Compound, Symmetry, Theory, Remark, Result, experiment
Zr4C2ON, "P2/m, #10", r²SCAN, -, energy above the ground-state hull 15 meV per atom; crystal binding energy relative to isolated atoms 7.46 eV atom⁻¹; DOS at EF 0.27 per eV per atom; unrenormalised electronic heat capacity coefficient 5.12 mJ/(mol K²); crystal density 6.90 g/cc, -
Pt2CuZn6, "C2/m, #12", r²SCAN, -, energy above the ground-state hull 27 meV per atom; crystal binding energy relative to isolated atoms 3.04 eV atom⁻¹; DOS at EF 0.26 per eV per atom; unrenormalised electronic heat capacity coefficient 5.49 mJ/(mol K²); crystal density 11.38 g/cc; E_form (SOC) -0.355 eV atom⁻¹, -
V3Cu, "Cmmm, #65", GGA-PBEsol, -, lowest ω_opt(Γ) (< 0 if imaginary) 93.78 cm-1; orientation-averaged linear thermal expansion coefficient αL(300 K) 9.041 ppm/K; Grüneisen parameter at 300 K 1.637; molar heat capacity at constant pressure and 300 K 95.24 J/(mol K); S(298.15 K) 111.88 J/(mol K), -
glassy bismuth aluminum tantalum oxide (Bi0.61Al0.32Ta0.07O1.57), -, r2SCAN+rVV10, a learned potential made the glass, phonon entropy at 300 K 2.89 k_B per atom; vibrational zero-point energy 63.5 meV per atom, -
simple cubic elemental bismuth (Bi), -, r2SCAN+rVV10, -, energy above the ground-state hull 53 meV per atom; crystal binding energy relative to isolated atoms 2.49 eV atom⁻¹; DOS at EF 0.52 per eV per atom; unrenormalised electronic heat capacity coefficient 1.24 mJ/(mol K²); crystal density 10.27 g/cc; E_form (SOC) 0.062 eV atom⁻¹, "Bi (R-3m): cohesive energy 2.18 eV per atom (0 K), Sommerfeld coefficient 0.008 mJ/(mol K²); Bi (phase not stated): density 9.8 g/cm³ (solid phase)"
Ta2MoB2, "P4/mbm, #127", r²SCAN, -, energy above the ground-state hull 0.0 meV per atom; crystal binding energy relative to isolated atoms 7.55 eV atom⁻¹; DOS at EF 0.21 per eV per atom; unrenormalised electronic heat capacity coefficient 2.50 mJ/(mol K²); crystal density 13.14 g/cc; E_form (SOC) -0.771 eV atom⁻¹, -
glassy bismuth aluminum tellurium oxide (Bi0.46Al0.4Te0.14O1.57), -, r2SCAN+rVV10, a learned potential made the glass, phonon entropy at 300 K 2.71 k_B per atom; vibrational zero-point energy 67.1 meV per atom, -
ScAu2Zn2Ga, "P-3m1, #164", r²SCAN, -, energy above the ground-state hull 66 meV per atom; crystal binding energy relative to isolated atoms 3.21 eV atom⁻¹; DOS at EF 0.34 per eV per atom; unrenormalised electronic heat capacity coefficient 4.74 mJ/(mol K²); crystal density 10.47 g/cc; E_form (SOC) -0.452 eV atom⁻¹, -